{"compound": "Sr2PdSn", "space_group": "Amm2", "system": "119Sn Mössbauer spectrum", "method": "r2SCAN", "tin isomer shift referenced to SnO2 or CaSnO3 [mm/s]": 1.88, "ΔE_Q(Sn) [mm/s]": 0.69, "EFG tensor eigenvalue V_zz for Sn [×10²¹ V/m²]": -8.26, "quadrupole asymmetry parameter for tin": 0.25}
{"compound": "NiInSn", "space_group": "F-43m", "system": "119Sn Mössbauer spectrum", "method": "r2SCAN", "tin isomer shift referenced to SnO2 or CaSnO3 [mm/s]": 1.80, "ΔE_Q(Sn) [mm/s]": 0.00}
{"compound": "La12Fe6Sn", "space_group": "Im-3", "system": "119Sn Mössbauer effect", "method": "r2SCAN", "tin isomer shift referenced to SnO2 or CaSnO3 [mm/s]": 1.83, "ΔE_Q(Sn) [mm/s]": -0.16, "EFG tensor eigenvalue V_zz for Sn [×10²¹ V/m²]": 1.81, "quadrupole asymmetry parameter for tin": 0.63}
{"compound": "SnGeTe2", "space_group": "Pnma", "system": "119Sn Mössbauer effect", "method": "r²SCAN+rVV10", "tin isomer shift referenced to SnO2 or CaSnO3 [mm/s]": 3.21, "ΔE_Q(Sn) [mm/s]": 0.81, "EFG tensor eigenvalue V_zz for Sn [×10²¹ V/m²]": -8.87, "quadrupole asymmetry parameter for tin": 0.82}